Computed values

Formula	Symmetry	Case	Theory	Remark	Result
Y2Se3	C2/m, #12	-	r2SCAN+rVV10	-	elastic constant (C44) 32.7 GPa; elastic constant (C55) 33.0 GPa; elastic constant (C66) 30.6 GPa; elastic constant (C15) -7.2 GPa; elastic constant (C25) 7.1 GPa; elastic constant (C35) 0.3 GPa
VMo	P4/nmm, #129	(001) surface, d_slab = 12.2 Å	MS-B86bl	-	work function 3.8 eV
Sr2Sb2O2S3	C2/m, #12	(001) surface, terminated by a half layer of S, with Sb beneath	DFT-r2SCAN	-	surface energy 0.3 J/m²
Sr4Pd3P	Pmm2, #25	-	DFT-r2SCAN	-	field gradient Vzz (P) -4.58 ×10²¹ V/m²; field gradient's asymmetry (P) 0.18
ordered Mg0.2Zn0.8Se	I-4, #82	temperature: 600, bands: hse06, carriers: electrons, doping: 19	strained cells' stresses (r2SCAN)	-	longitudinal modulus, as AMSET was given it 97 GPa
Ti6NbZn5	Cmmm, #65	(021) surface, terminated by a half layer of Ti, with Zn, Ti and Zn beneath	DFT-r2SCAN	-	mean surface energy 2.00 J/m²; mean tensile surface stress averaged over directions 0.7 N/m
LiBrO4·H2O	C2/c	-	DFT-r2SCAN	-	field gradient Vzz (Br) -1.39 ×10²¹ V/m²; field gradient's asymmetry (Br) 0.23; quadrupole coupling size (Br) 10.3 MHz; highest NQR line (Br) 5.21 MHz
Pd3TlH	Pm-3m, #221	holes	r2SCAN + spin-orbit coupling	The undoped crystal's own electrons and holes change the coefficient by 10 μV/K or more up to 10²¹ per cm³ at 300 K, up to 10²¹ at 600 K and up to 10²¹ at 900 K, and the second set's often at heavier doping and lower temperature too. Those values hang on the overlap, and on giving electrons and holes the same relaxation time. r2SCAN can close a real gap. HSE06 gives these bands no gap	Seebeck coefficient at 300 K (doping 1e+18 per cm³) 9 μV/K; Seebeck coefficient at 300 K (doping 1e+19 per cm³) 9 μV/K; Seebeck coefficient at 300 K (doping 1e+20 per cm³) 9 μV/K; Seebeck coefficient at 300 K (doping 1e+21 per cm³) 9 μV/K
film of Y2Au on AlAs(110)	-	-	r2SCAN with HSE06 band edges	this method failed its lab check	hole barrier 1.56 eV
Fe4PtNi	-	thin (110)-oriented layer, thickness ≈ 8 Å, indices referred to the ordered cell, Ru substituted for the outermost Fe	DFT-PBEsol	-	work function 5.4 eV
V2Rh3Pd	Cmmm	-	DFT-r2SCAN	-	elastic constant (C11) 337 GPa; elastic constant (C12) 184 GPa; elastic constant (C13) 193 GPa; elastic constant (C22) 359 GPa; elastic constant (C23) 184 GPa; elastic constant (C33) 356 GPa
BaSrFe4O8	P-31m	-	DFT-r2SCAN	-	Neel temperature 690 K; mean field temperature 1580 K; Curie Weiss temperature -1450 K; magnon bandwidth 181 meV; fastest magnon speed 50 km/s
CuS2O7	P-1, #2	-	DFT-r2SCAN	-	isochoric specific heat at 298 K 0.662 J/(g K)
CsHg2S2Cl	Pmmn	-	r2SCAN+rVV10	-	electrons per atom (filled shells, Cs 5p) 6.0; band centre from the valence band top (filled shells, Cs 5p) -7.26 eV; electrons per atom (filled shells, Hg 5d) 9.9; band centre from the valence band top (filled shells, Hg 5d) -6.15 eV; electrons per atom (filled shells, S 3p) 4.9; electrons per atom (filled shells, Cl 3p) 5.8
C11H11ClO3	P21	-	r2SCAN+rVV10	-	field gradient Vzz (Cl) 35.2 ×10²¹ V/m²; field gradient's asymmetry (Cl) 0.13; quadrupole coupling size (Cl) 69.6 MHz; highest NQR line (Cl) 34.9 MHz
Na2GeOsO6	P1, #1	-	DFT-HSE06	-	sizes of the largest moments within atomic spheres (Os) 0.85 μB; sizes of the largest moments within atomic spheres (O) 0.12 μB